{"compound": "Sr₂IrIn₂", "space_group": "No. 12", "method": "r²SCAN", "unit cell volume (20 atoms) [Å³]": 578.4}
{"compound": "W₂CoAg", "space_group": "No. 25", "method": "SevenNet-l3i5 (machine-learned potential)", "unit cell volume (4 atoms) [Å³]": 60.61}
{"compound": "TaPt₇Si₈", "space_group": "No. 6", "method": "r²SCAN", "conventional cell volume [Å³]": 244.0, "number of formula units Z": 1}
{"compound": "Au₂Na", "space_group": "No. 227", "method": "PET-OMAD-S (machine-learned potential)", "volume of the conventional unit cell (24 atoms) [Å³]": 473.8, "volume per atom [Å³]": 19.74}
{"compound": "La₂CuAuZn₄Sn₂", "space_group": "No. 38", "method": "PET-OMAD-S (machine-learned potential)", "unit cell volume (20 atoms) [Å³]": 413.6, "volume per atom [Å³]": 20.68}
{"compound": "Ag₂SnSSe₂", "space_group": "No. 36", "method": "PBEsol", "volume of the unit cell [Å³]": 616.1, "number of atoms in the cell": 24}
{"compound": "Ti₆PtSb₂", "space_group": "No. 189", "method": "r²SCAN", "volume of the conventional unit cell (9 atoms) [Å³]": 162.7}
{"compound": "Mn₂TiSi", "space_group": "No. 225", "method": "r²SCAN", "cell volume [Å³]": 190.1, "number of formula units Z": 4}
{"compound": "Heusler LuCo₂Sn", "method": "r²SCAN", "volume of the conventional unit cell [Å³]": 257.3, "number of formula units Z": 4}
{"compound": "Be6GeO8", "space_group": "I-42m", "method": "r²SCAN", "cell volume (Z = 2) [Å³]": 234.0, "volume per atom [Å³]": 7.800}
{"compound": "HfSnO", "space_group": "No. 156", "method": "LDA", "volume of the unit cell [Å³]": 58.85, "number of atoms in the cell": 3}
{"compound": "Y₃Mn₂CoSi₃", "space_group": "No. 129", "method": "r²SCAN", "volume of the conventional unit cell [Å³]": 336.2, "number of formula units Z": 2}
{"compound": "Zn2GeO4", "space_group": "I-42d", "method": "rigid-ion Morse (force field)", "volume of the conventional unit cell [Å³]": 337.3, "number of formula units Z": 4, "volume per atom [Å³]": 12.05}
{"compound": "PrIr3Be2", "space_group": "P6/mmm", "method": "r²SCAN", "volume of the conventional unit cell (Z = 1) [Å³]": 89.64}
{"compound": "CdCaPCl", "space_group": "No. 187", "method": "PBE+D4", "conventional cell volume [Å³]": 108.2, "number of formula units Z": 1}
{"compound": "FeNiSe₂", "space_group": "No. 58", "method": "PBEsol", "conventional cell volume [Å³]": 117.6, "number of formula units Z": 2}